First-principles data

LiScSSe (space group P3m1); DFT (PBEsol); a: 3.788 Å; lattice parameter c: 6.583 Å; density: 3.307 g/cc; average nearest-neighbor distance ⟨d_NN⟩: 2.453 Å
rhombohedral AsCrF6 (space group #148); r2SCAN meta-GGA (remark: doubtful: two programs disagree under PBEsol); a: 5.107 Å
orthorhombic Sn2SeTe (space group #31); r2SCAN+rVV10; a: 4.269 Å; b-axis lattice constant: 11.84 Å; lattice parameter c: 4.729 Å; density: 6.172 g/cc; average nearest-neighbor distance ⟨d_NN⟩: 2.848 Å
In3Ga2As3Sb2 (space group Imm2), +1.5% uniaxial strain along [010]; r2SCAN meta-GGA; a: 4.321 Å; b-axis lattice constant: 4.404 Å; lattice parameter c: 30.32 Å; density: 5.480 g/cc; average nearest-neighbor distance ⟨d_NN⟩: 2.621 Å; d_min(Ga–first shell): 2.527 Å
tetragonal AgHf (space group #129); optB86b-vdW; a: 3.412 Å; lattice parameter c: 6.567 Å
trigonal Zn3Hg2CdS6 (space group #156), Ga_{Zn} defect (site 1 of 3), substituted fraction x = 1/12; r2SCAN meta-GGA; a: 3.973 Å; lattice parameter c: 19.94 Å; mean distance between the dopant and its 4 nearest neighbours: 2.367 Å; volume change per atom: 0.741 %
Ba2MgBi2 (space group Cmc21), -2.4% uniaxial strain along [010]; r2SCAN meta-GGA; a: 5.026 Å; b-axis lattice constant: 18.28 Å; lattice parameter c: 8.732 Å; density: 5.935 g/cc; average nearest-neighbor distance ⟨d_NN⟩: 3.186 Å; d_min(Mg–first shell): 2.954 Å
In5AlN3As3 (space group P3m1); r2SCAN meta-GGA; a: 3.812 Å; lattice parameter c: 19.58 Å; density: 5.848 g/cc; average nearest-neighbor distance ⟨d_NN⟩: 2.277 Å